First-principles data

We ran r2SCAN with HSE06 band edges on antisite Al on the Cu sublattice (AlCu) in Cu2Al2TeSe3 (C2) (remark: further charges may be stable) and found that its trap level Et − Ev (0/2+) is 1.37 eV and its trap depth Ec − Et (0/2+) is 0.72 eV.
When an Y vacancy paired with a Zr-on-Y substitution (VY–ZrY) in cubic Y2O3 (Ia-3) is calculated with DFT-HSE06 (remark: the host may rearrange around Zr_Y–v_Y(+1)), the trap level Et − Ev (2-/+) is 1.55 eV and the trap depth Ec − Et (2-/+) is 4.11 eV.